compound; space group; case; functional; remark; result
Sc2AuSn; P2_1/m, No. 11; -; DFT (r2SCAN); -; elastic stiffness C46 -4.7 GPa
V2Co9Ni; P4/mmm, No. 123; -; DFT (r2SCAN); -; "mean V Bader volume 9.1 Å³; mean Co Bader volume 11.3 Å³; mean Ni Bader volume 10.7 Å³"
Sc3TiCo4; P4/mmm, No. 123; -; DFT (r2SCAN); -; DOS at E_F 0.36 per eV per atom
Ba2Zn5Ga3; P-4m2, No. 115; -; DFT (r2SCAN); -; "spectral extent of optical hyperbolicity 0.00 eV; average imaginary part of the interband relative permittivity (800–2500 nm) 35"
Ag2MoO4; P-1; -; DFT (r2SCAN); -; net spin moment 0.00 Bohr magnetons per atom
Y4AsS3; I4/mmm; -; BEEF-vdW; -; density of states N(E) averaged over approximately E_F ± 0.2 eV 0.421 states/eV per atom
MgNiIrIn; F-43m, No. 216; -; DFT (r2SCAN); -; "free-carrier plasma energy without interband screening 4.35 eV; lowest plasmon energy 14.40 eV; LSPR quality factor −ε′/ε″ (λ = 633 nm) 0.39; solar absorptance at zero transmittance 37 %; fraction of daylight transmitted by a 10-nm-thick film 31 %; average imaginary part of the interband relative permittivity (800–2500 nm) 40"
CaMnCl4; P2/m, No. 10; -; r2SCAN+U+rVV10; -; "calculated bandgap in the monolayer limit 4.41 eV; calculated monolayer direct band gap 4.41 eV"
Rb2(C6HO4Cl2)2(C6H2O4Cl2)·6H2O; P-1, No. 2; nitrogen substitutional on oxygen (NO), 2i site, fractional coordinates 0.11, 0.37, 0.54, in equilibrium with the competing phases the host would decompose into; r2SCAN+rVV10 with HSE06 band edges; further charges may be stable; E_form at the VBM (q = -1) 2.38 eV
PbZnP2O7; P2_1/c, No. 14; -; DFT (r2SCAN); -; "frequency of the most intense IR-active phonon 1077 1/cm; integrated intensity of the strongest infrared absorption band 1419 km/mol; total intensity of the IR-active modes 8361 km/mol; highest polar LO phonon frequency 1184 1/cm"
Ga8As7P; F-43m; O on P's site, in the growth that favours it most; r2SCAN with HSE06 band edges; -; formation energy with the Fermi level at midgap 2.56 eV
Os3IrAlSi3; R-3m, No. 166; -; DFT (r2SCAN); -; "ρ 14.15 g/cm³; energy above the convex hull of competing phases 80 meV/atom; E_coh 6.60 eV/atom; D(E_F) 0.12 per eV per atom"
HfFeGa5; P4/mmm; -; DFT (r2SCAN); -; bulk modulus B_0 108 GPa
Ba4TeI4; C2/m, No. 12; -; r2SCAN+rVV10; -; "average Bader charge of Ba 1.28 e; average Bader charge of Te -1.63 e; average Bader charge of I -0.87 e"
CsZnAuS2; Cmme, No. 67; -; r2SCAN+rVV10; -; "electron effective mass along the a axis 0.43 m_0; m_e* along b 0.51 m_0; effective mass of electrons along the crystallographic c axis 0.53 m_0"
MgWO4 (magnesium wolframate); C2/c, No. 15; -; r2SCAN+rVV10; -; "mean Mg Bader volume 4.8 Å³; mean W Bader volume 9.2 Å³; mean O Bader volume 14.0 Å³"
LaO(O2); Cmcm, No. 63; -; DFT (r2SCAN); -; "electric field gradient V_zz at La 8.96 ×10²¹ V/m²; asymmetry parameter of the electric field gradient at La 0.80; La quadrupolar coupling constant C_Q (absolute value) 44.6 MHz; highest-frequency La NQR line 8.90 MHz"
YMg3Rh8; R3m; -; DFT (r2SCAN); -; "absorption cross section per particle volume (C_abs/V) for a small sphere immersed in water, 400 to 700 nm 14 μm²/μm³; absorption cross section per particle volume (C_abs/V) for a small sphere immersed in water, 700 to 1350 nm 2.7 μm²/μm³"
Zr2Si on CdTe(001); -; -; DFT (r2SCAN); -; interface energy 0.35 J/m2
ScAuGa5; P4/mmm; -; DFT (r2SCAN); -; "electric field gradient V_zz at Sc -0.49 ×10²¹ V/m²; asymmetry parameter of the electric field gradient at Sc 0.00; Sc quadrupolar coupling constant C_Q (absolute value) 2.63 MHz; highest-frequency Sc NQR line 0.563 MHz"
FeIrAl2; P4/mmm, No. 123; -; DFT (r2SCAN); -; "absorption cross section per particle volume (C_abs/V) for a small sphere immersed in water, 400 to 700 nm 16 μm²/μm³; absorption cross section per particle volume (C_abs/V) for a small sphere immersed in water, 700 to 1350 nm 4.3 μm²/μm³"
Sc3As2Te; P6_3/mmc, No. 194; -; DFT (r2SCAN); -; "Drude plasma energy 2.9 eV; root mean square electron velocity on the Fermi surface 0.49 ×10⁶ m/s; D(E_F) including both spins 0.29 per eV per atom; electron-phonon coupling parameter λ_ep 0.13; transport electron-phonon coupling constant 0.16; energy below which phonons contribute 50% of the transport coupling constant λ_tr 26 meV"
La2SnO2S3; Pnma, No. 62; -; DFT (r2SCAN); -; "electron Fröhlich parameter α_e 1.72; electron-polaron binding energy E_b 69 meV; effective mass of the electron polaron 0.78 m_0; α_h 2.28; E_b (hole polaron) 92 meV; hole polaron effective mass 1.6 m_0"
zeta-Fe2N-type tungsten hemicarbide; -; W 4f, reference: tungsten, in space group 229; DFT (r2SCAN); -; "E_B referred to the Fermi level 31.73 eV; XPS binding energy shift 0.33 eV; initial-state contribution to the core-level shift 0.52 eV; core-hole screening contribution to the binding energy shift -0.19 eV"
Y2Mg2Ni15; R-3m, No. 166; -; DFT (r2SCAN); -; net spin moment 0.29 Bohr magnetons per atom
Pr5As2O10Cl; C2/m, No. 12; -; DFT (r2SCAN); -; mean atomic volume 16.4 Å^3/atom
TlNbWO6; Imma, No. 74; -; DFT (r2SCAN); -; mean atomic volume 15.5 Å^3/atom
Sc2SiO4(CO3); P-1; -; DFT (r2SCAN); -; "elastic stiffness C24 -3.0 GPa; elastic stiffness C25 9.8 GPa; elastic stiffness C26 15.8 GPa; elastic stiffness C34 -23.3 GPa; elastic stiffness C35 9.0 GPa; elastic stiffness C36 1.8 GPa"
Fe7Pt2Ni5; P4/mmm, No. 123; -; DFT (r2SCAN); -; "density of states N(E) averaged over approximately E_F ± 0.4 eV 0.649 states/eV per atom; spin polarization ratio near the Fermi energy -54.49 %; largest local spin magnetic moment μ_spin 2.989 μB"
TlPuSn2I8; P2/m, No. 10; -; r2SCAN+U; -; net spin moment 0.42 Bohr magnetons per atom
PtCuAl; Fdd2, No. 43; -; DFT (r2SCAN); -; "CIE L* 78; color coordinate a* 3; CIE 1976 b* coordinate 4; chroma (C*_ab) 5"
amorphous Ge13As31Se56; -; -; r2SCAN+rVV10; a learned potential made the glass; "mean Born effective charge (BEC) on arsenic atoms 1.17 e; mean Born effective charge (BEC) on germanium atoms 2.44 e; mean Born effective charge (BEC) on selenium atoms -1.22 e"